Q: What does r²SCAN give for rhombohedral KMg₂Cd₂As₃(0001) surface in R3̄m, rhombohedral (remark: on (0001), N next to K, H to As and K)?
A: The ΔE‡_diss(NH₃*, r²SCAN) is 1.83 eV, the energy barrier for dissociating gaseous NH₃ on the surface (r²SCAN) is 1.21 eV and the r2SCAN TS energy for NH₃ dissociation relative to the gas-phase molecule and clean surface is 1.206 eV.